Calculated properties

Compound	Space group	Method	Result
AgSn4Te4I	P3m1	r2SCAN+rVV10	volume of the conventional unit cell (10 atoms) 325.9 Å³; volume per atom 32.59 Å³
bismuth	Fm-3m, #225	PBEsol+SOC	volume of the conventional unit cell 123.4 Å³; number of atoms in the cell 4; volume per atom 30.86 Å³
epsilon-Cu₃Sn	Cmcm, #63	PBE0	volume of the conventional unit cell (80 atoms) 1146 Å³; volume per atom 14.33 Å³
Mo2CoB2	Immm	DFT-PBEsol	volume of the conventional unit cell (Z = 2) 100.2 Å³; volume per atom 10.02 Å³
Nb₅VCoAg	Pmm2, #25	DFT-PBEsol	volume of the conventional unit cell 128.1 Å³; number of formula units Z 1; volume per atom 16.01 Å³
BaSrY₂F₁₀	C2/m, #12	DFT-PBEsol	volume of the conventional unit cell 564.9 Å³; number of formula units Z 2
vacancy-ordered double perovskite Cs2TeCl6	Fm-3m	DFT-PBEsol	volume of the conventional unit cell (Z = 4) 1117 Å³; volume per atom 31.03 Å³
Li2UO4	I4/mmm	rVV10+U	volume of the conventional unit cell (14 atoms) 200.4 Å³